Computed values

At the r²SCAN level, ordered Hf0.5Ti1.5SiC3 (space group P3m1) shows a lowest zone-center optical phonon frequency (negative if imaginary) of 38.62 1/cm.
According to r²SCAN + SOC, CaTiF6 (space group Fm-3m) has a hole-band spin splitting of 0.00 meV, a k-linear spin-splitting coefficient of the valence band of 0.00 eV Å, a spin splitting of the conduction band of 0.00 meV and a linear spin-splitting coefficient of the conduction band of 0.00 eV Å.
At the r²SCAN+rVV10 level, a Pt(110) (Fm-3m)/ThNi2(10-11) (P6/mmm) junction shows a W_sep of 5.14 J m-2, a minimum interfacial distance of 2.48 Å and a contact potential difference of 2.14 eV.
According to PBEsol, TiFe3Al2 (space group P4/mmm) has a volume of 11.8 Å3/atom.
According to PBEsol, InCu2SiS4 (space group I-42m) has a calculated bandgap of 0.00 eV.
According to r²SCAN+U, U3O6S2 (space group Amm2) has an effective mass of electrons along the crystallographic c axis of 12 m_e, an effective mass of electrons along the crystallographic b axis of 14 m_e and an a-axis electron effective mass of 28 m_e.
At the r²SCAN+U level, K3V3O8 (space group P-3m1) shows an electron DOS effective mass of 18 m_e, an effective density of states for electrons at T = 300 K of 1.9e+21 per cm³, a splitting between the lowest CB and the next like-spin CB of 0.57 eV, a mh of 5.0 m_e, a hole density-of-states effective mass of 9.2 m_e and a valence band effective density of states Nv at 300 K of 7e+20 per cm³.
According to r²SCAN, HfNi4Ag (space group F-43m) has a bulk modulus B0 of 196 GPa.
At the r²SCAN level, HfTiNbRh (space group P4mm) shows a bare intraband plasma frequency ħω_p of 4.78 eV, an unscreened plasma energy (minimum over polarisation directions) of 3.28 eV, an energy of the lowest-lying plasmon of 12.98 eV, a plasmonic FOM (−Re ε/Im ε) at 633 nm of 0.35, an αs (opaque sample) of 36 % and a visible light transmission (VLT) through a 10 nm film of 26 %.
According to r²SCAN, ordered Hf0.8Zr0.2C (space group I4/m) has a ρλ figure of merit along the worst transport axis of 30.5 ×10⁻¹⁶ Ω m².
At the r²SCAN level, Hf4GaSnN2 (space group P-6m2) shows an interband contribution to ε2 at 0.5 eV of 50, an interband contribution to ε2 at 0.75 eV of 33, an interband contribution to ε2 at 1 eV of 32, an interband contribution to ε2 at 1.25 eV of 26, an interband contribution to ε2 at 1.5 eV of 20 and an interband contribution to ε2 at 2 eV of 19.
At the r²SCAN level, Ba2InOsO6 (space group Fm-3m) shows a minimum Os–O interatomic distance of 1.97 Å, a minimum In–O interatomic distance of 2.15 Å and a minimum Ba–O interatomic distance of 2.91 Å.